Ba2CaWO6 in Fm-3m by r2SCAN (remark: has imaginary modes) -> maximum imaginary frequency in the phonon spectrum (given as negative) -76 cm⁻¹, maximum phonon frequency 840 cm⁻¹
K3AlAs2 in P-1, Mg_Al, Wyckoff position 2i (0.43, 0.28, 0.08), at the chemical potential limit that most favours the defect by r2SCAN+rVV10 with HSE06 band edges (remark: further charges may be stable) -> defect formation energy of the 0 charge state for E_F at the valence band edge 0.54 eV, defect formation energy of the -1 charge state for E_F at the valence band edge 0.90 eV
Co4TeO8 in P-1 by HSE06 -> max. abs. magnetic moment per Co atom (within atomic spheres) 2.62 μB, max. abs. magnetic moment per O atom (within atomic spheres) 0.11 μB
YNbO4(22-1) on a Cu3PSe4(010) substrate by r2SCAN+rVV10 with HSE06 band edges -> valence band offset of the film with respect to the substrate -3.09 eV, conduction band offset of the film with respect to the substrate 1.02 eV